DFT results

amorphous Ge31As19Se50 / r²SCAN with HSE06's shift (remark: a learned potential made the glass; this method failed a lab check: Tauc gap, between like materials) / theoretical Tauc gap 1.109 eV
a-Si–Ba–O (29.3 at.% Si, 6 at.% Ba and 64.7 at.% O) / r²SCAN with HSE06's shift (remark: a learned potential made the glass) / theoretical Tauc gap 6.356 eV / refractive index at 633 nm 1.538
a-Ta–Al–Zr–O (26.1 at.% Ta, 1.8 at.% Al, 1.5 at.% Zr and 70.7 at.% O) / r²SCAN with HSE06's shift (remark: a learned potential made the glass) / theoretical Tauc gap 4.69 eV / refractive index at 633 nm 2.080
a-Ti–Si–Ta–O (18.6 at.% Ti, 9.4 at.% Si, 4.6 at.% Ta and 67.4 at.% O) / r²SCAN with HSE06's shift (remark: a learned potential made the glass) / theoretical Tauc gap 4.333 eV / refractive index at 633 nm 2.023
a-Al–Si–B–O–N (32.9 at.% Al, 5.1 at.% Si, 4.7 at.% B, 38.4 at.% O and 18.9 at.% N) / r²SCAN with HSE06's shift (remark: a learned potential made the glass) / theoretical Tauc gap 4.724 eV / refractive index at 633 nm 1.794
a-GeTeSe (atomic ratio Ge:Te:Se = 25:37:38) / r²SCAN with HSE06's shift (remark: a learned potential made the glass; this method failed a lab check: Tauc gap, between like materials) / theoretical Tauc gap 1.008 eV
a-In–Hf–W–O (21.7 at.% In, 10 at.% Hf, 3.9 at.% W and 64.3 at.% O) / r²SCAN with HSE06's shift (remark: a learned potential made the glass) / theoretical Tauc gap 3.528 eV / refractive index at 633 nm 2.091
a-InGeTeSe (atomic ratio In:Ge:Te:Se = 8:28:59:5) / r²SCAN with HSE06's shift (remark: a learned potential made the glass; this method failed a lab check: Tauc gap, between like materials) / theoretical Tauc gap 0.562 eV
amorphous As27Sb23Si18Te32 / r²SCAN with HSE06's shift (remark: a learned potential made the glass; this method failed a lab check: Tauc gap, between like materials) / theoretical Tauc gap 0.699 eV
amorphous Ta78Ti22 oxide / r²SCAN with HSE06's shift (remark: a learned potential made the glass) / theoretical Tauc gap 4.325 eV / refractive index at 633 nm 2.146
a-Si–Ca–O–N (26.5 at.% Si, 15.5 at.% Ca, 37.1 at.% O and 20.9 at.% N) / r²SCAN with HSE06's shift (remark: a learned potential made the glass) / theoretical Tauc gap 5.128 eV / refractive index at 633 nm 1.765
amorphous Zr91Ta9 oxide / r²SCAN with HSE06's shift (remark: a learned potential made the glass) / theoretical Tauc gap 5.001 eV / refractive index at 633 nm 2.216
a-Hf–Ta–O (15.4 at.% Hf, 15.4 at.% Ta and 69.2 at.% O) / r²SCAN with HSE06's shift (remark: a learned potential made the glass) / theoretical Tauc gap 4.682 eV / refractive index at 633 nm 2.146
a-Nb–La–Te–O (5.3 at.% Nb, 4.7 at.% La, 23.3 at.% Te and 66.8 at.% O) / r²SCAN with HSE06's shift (remark: a learned potential made the glass) / theoretical Tauc gap 3.793 eV / refractive index at 633 nm 2.128
a-Al–Si–Ca–O (30.1 at.% Al, 6.7 at.% Si, 2.3 at.% Ca and 60.9 at.% O) / r²SCAN with HSE06's shift (remark: a learned potential made the glass) / theoretical Tauc gap 5.747 eV / refractive index at 633 nm 1.641
amorphous Si60Al21Ca19 oxide / r²SCAN with HSE06's shift (remark: a learned potential made the glass) / theoretical Tauc gap 6.671 eV / refractive index at 633 nm 1.563